DFT results

Compound & Symmetry & Case & Method & Remark & Result \\
\hline
Cu$_{2}$BeSiTe$_{4}$ & I$\bar{4}$, No. 82 & - & DFT (r2SCAN) & - & atomic volume 25.0 A^3/atom \\
Ga$_{3}$AlBP$_{5}$ & R3m, No. 160 & - & DFT (PBEsol) & doubtful & static relative permittivity 11.8 \\
thortveitite-type Mn2P2O7 & C2/m & - & hybrid DFT (HSE06) & - & computed bandgap energy 5.40 eV \\
SiSe2 & I-42d & at 6 GPa & hybrid DFT (HSE06) & - & electron band mass 0.36 m_0 \\
Lu$_{2}$H$_{2}$ClI$_{3}$ & P3m1, No. 156 & - & rVV10 & - & second-order elastic constant C$_{33}$ 37.59 GPa; second-order elastic constant C$_{44}$ 7.26 GPa; ω$_{max}$(Γ) of the simulation cell 985.3 cm-1; Poisson's ratio (Voigt–Reuss–Hill average) 0.269 \\
Cu$_{5}$InF$_{8}$ & I$\bar{4}$, No. 82 & - & DFT (r2SCAN) & - & minimum optical phonon frequency ω$_{min}$ at the Γ point (imaginary modes negative) -75.22 cm-1 \\
Cu$_{2}$Au$_{4}$Al$_{3}$ & C2/c, No. 15 & - & DFT (r2SCAN) & - & worst-axis ρ$_{0λ}$ 16.8 ×10⁻¹⁶ Ω m² \\
CoSbS3 & Pnma & interstitial S, in the growth that favours it most & r2SCAN with HSE06 band edges & further charges may be stable & energy of formation for net charge 0 with the electron chemical potential at the VBM 1.75 eV \\